Computed values

Li2Ru2Ge2B in Cmcm by DFT (r2SCAN) → unit cell volume 344.1 Å³, number of atoms in the cell 28
Sc4Zr2In3N3 in C2/c by DFT (r2SCAN) → unit cell volume 829.4 Å³, number of atoms in the cell 48, volume per atom 17.28 Å³
SnIr3O8 in No. 71 by MACE-MPA-0 (machine-learned potential) → unit cell volume (24 atoms) 276.6 Å³
ZnSe in No. 139 by vdW-DF2 → unit cell volume (8 atoms) 202.2 Å³
ordered GaSb0.25P0.75 in No. 215 by PBEsol+D3(BJ)-ATM → unit cell volume 171.9 Å³, number of atoms in the cell 8
Sn2Sb2O7 in C2/m by DFT (LDA) → unit cell volume 287.5 Å³, number of atoms in the cell 22, volume per atom 13.07 Å³
LiZn2InTe4 in No. 82 by hybrid DFT (HSE06) → unit cell volume 492.8 Å³, number of atoms in the cell 16
Y3Sb2S in No. 164 by HISS → unit cell volume (Z = 1) 159.6 Å³
InTaF6 in No. 225 by r2SCAN+rVV10 → unit cell volume 804.8 Å³, number of formula units Z 4
HfTiV4Mn6 in I4/mmm by SevenNet-0 (machine-learned potential) → unit cell volume (24 atoms) 305.6 Å³, volume per atom 12.73 Å³
Co20Si3B6 in Fm-3m by DFT (r2SCAN) → unit cell volume 1101 Å³, number of formula units Z 4, volume per atom 9.490 Å³
CaMnF6 in No. 148 by SevenNet-l3i5 (machine-learned potential) → unit cell volume (hexagonal axes) 399.8 Å³, number of atoms in the cell 24, volume per atom 16.66 Å³
Ca4LaO(BO3)3 in No. 8 by PBE+D3 → unit cell volume 464.8 Å³, number of formula units Z 2
Ga5N4As in Imm2 by hybrid DFT (HSE06) → unit cell volume (20 atoms) 263.0 Å³
Tl3CrBrCl4 in No. 140 by r2SCAN+U+rVV10 → unit cell volume 1022 Å³, number of atoms in the cell 36
ordered Ta0.25Nb0.75As in No. 5 by DFT (r2SCAN) → unit cell volume (16 atoms) 280.4 Å³, volume per atom 17.52 Å³
CuSbF6 in No. 148 by DFT (r2SCAN) → unit cell volume (hexagonal axes) 357.6 Å³, number of atoms in the cell 24
MoN2 in No. 187 by r2SCAN+SOC → unit cell volume (Z = 1) 28.35 Å³
Mg2Pt4AlGa3 in No. 42 by PET-OMAD-S (machine-learned potential) → unit cell volume 1325 Å³, number of formula units Z 8
HfO2 in No. 12 by MACE-MPA-0+D3(BJ) (machine-learned potential) → unit cell volume (Z = 6) 260.5 Å³
Pb4MgS3Se2 in No. 107 by DFT (PBEsol) → unit cell volume (Z = 2) 508.0 Å³
ordered GaSe0.5S0.5 in No. 164 by PBE+D3(BJ) → unit cell volume 184.2 Å³, number of atoms in the cell 8
LiTlTiF6 in P312 by DFT (PBEsol) → unit cell volume (Z = 1) 142.1 Å³
Ta6AlGaP in No. 174 by DFT (PBEsol) → unit cell volume 147.1 Å³, number of formula units Z 1